Calculations on Sr2RuH6 [Fm-3m] with r2SCAN meta-GGA yield a Sr RMS displacement per axis at 0 K of 0.042 Å, a Ru RMS displacement per axis at 0 K of 0.036 Å and a H RMS displacement per axis at 0 K of 0.140 Å.
With r2SCAN meta-GGA, we obtain for scheelite-type strontium molybdate a splitting of the top two valence bands of 0.00 eV.
With SCAN, we obtain for RbAlSe2 [R-3m] a computed energy band gap of 2.32 eV.
With PET-OMAD-S (machine-learned potential), we obtain for Ga4BSbAs4 [Imm2] an average volume per atom of 21.7 Å3/atom.
Calculations on C10H18O4Sn2 [P-1] with r²SCAN+rVV10 yield a pressure coefficient of the band gap dE_g/dP of -63.9 meV/GPa, a computed dE_g/d ln V of 0.74 eV, a computed change in the smallest direct energy gap per unit volumetric strain of 0.74 eV and a modulus of hydrostatic compression of 11.6 GPa.
With r²SCAN+U, scaled to measurement, we obtain for warwickite-type MgScO(BO3) an Eem(Mn²⁺) from r²SCAN+U of 1.87 eV.
Calculations on La2VN2 [C2/m] with r2SCAN meta-GGA yield a 5d-projected local density of states at the Fermi level per eV per lanthanum atom of 0.63, a 4f-projected local density of states at the Fermi level per eV per lanthanum atom of 0.12, a 3d-projected local density of states at the Fermi level per eV per vanadium atom of 0.89 and a 2p-projected local density of states at the Fermi level per eV per nitrogen atom of 0.083.
Calculations on Lu6SeO12 [R-3] with r2SCAN meta-GGA yield an average volume per atom of 12.4 Å3/atom.
With r²SCAN+rVV10, we obtain for SrPdBi2 [P4/nmm] a Pd 4d electron count per atom (filled states) of 9.4, a normalized first moment of the occupied Pd 4d projected density of states about EF of -3.05 eV, a Bi 6s electron count per atom (filled states) of 1.8, a normalized first moment of the occupied Bi 6s projected density of states about EF of -10.89 eV, a Bi 6p electron count per atom (filled states) of 3.7 and a normalized first moment of the occupied Bi 6p projected density of states about EF of -2.38 eV.
Calculations on KVO2(SO4) [P212121] with r2SCAN meta-GGA yield a phonon free energy Fph(50 K) of 84 meV atom⁻¹, a phonon free energy Fph(100 K) of 81 meV atom⁻¹, a phonon free energy Fph(200 K) of 70 meV atom⁻¹, a phonon free energy Fph(298 K) of 53 meV atom⁻¹, a phonon free energy Fph(600 K) of -35 meV atom⁻¹ and a phonon free energy Fph(1000 K) of -202 meV atom⁻¹.
Calculations on NiZn on top of H-terminated diamond(110) with r²SCAN with HSE06 band edges (remark: this method failed its lab check) yield a Schottky barrier Φn of 4.86 eV and a Schottky barrier Φp of 0.43 eV.
With r2SCAN meta-GGA, we obtain for RhCu [P4/nmm] a Rh-site Vzz of -1.17 ×10²¹ V/m², a ηQ(Rh) of 0.00, a Cu-site Vzz of 0.32 ×10²¹ V/m², a ηQ(Cu) of 0.00, a Cu quadrupolar coupling constant CQ (absolute value) of 1.71 MHz and a Cu NQR frequency ν_NQR (highest line) of 0.857 MHz.